DFT results

Q: What does rev-vdW-DF2 give for MoSe2 (P2_1/m)?
A: The unit cell volume (6 atoms) is 127.8 Å³.

Q: What does r2SCAN+rVV10 give for PdPt2Bi4 (C2/m)?
A: The conventional cell volume is 342.7 Å³ and the number of formula units Z is 2.

Q: What does r2SCAN+rVV10 give for Cs2UO2Cl4 (C2/m)?
A: The unit cell volume (Z = 2) is 509.8 Å³.

Q: What does PBE give for AuAg2 (P-3m1)?
A: The unit cell volume is 53.50 Å³ and the number of atoms in the cell is 3.

Task: estimate the r2SCAN+rVV10 result for HgAlTeI (P3m1).
Answer: unit cell volume (4 atoms) 141.8 Å³

Task: estimate the r²SCAN result for Mo2Ru7Co3 (Pm).
Answer: volume of the conventional unit cell (12 atoms) 157.6 Å³

Q: What does vdW-DF3-opt2 give for Ni2ZrSn (Fm-3m)?
A: The volume of the conventional unit cell (16 atoms) is 246.4 Å³.

Task: estimate the r2SCAN+rVV10 result for C6H18I2N2 (P21/c).
Answer: conventional cell volume (56 atoms) 585.8 Å³

Q: What does SevenNet-l3i5 (machine-learned potential) give for CaMg2Sb2 (P-3m1)?
A: The unit-cell volume is 144.9 Å³ and the number of atoms in the cell is 5.

Task: estimate the PET-OMAD-S (machine-learned potential) result for LaPdPb2 (Cmcm).
Answer: volume of the conventional unit cell 428.5 Å³ and number of formula units Z 4

Task: estimate the PBEsol result for UCoGa5 (P4/mmm).
Answer: unit cell volume 115.1 Å³ and number of formula units Z 1

Task: estimate the r²SCAN result for Ta2V2C3N (Fmm2).
Answer: cell volume (32 atoms) 327.5 Å³

Q: What does SCAN give for RuPtP (F-43m)?
A: The cell volume V (Z = 4) is 169.5 Å³.

Q: What does r²SCAN give for VCoB (Cmcm)?
A: The unit cell volume (Z = 4) is 116.0 Å³ and the volume per atom is 9.670 Å³.

Task: estimate the r²SCAN result for anatase TiO2 (I41/amd).
Answer: unit cell volume 137.5 Å³ and number of atoms in the cell 12

Task: estimate the PBE result for TaNbSe5 (Amm2).
Answer: cell volume V (Z = 2) 408.4 Å³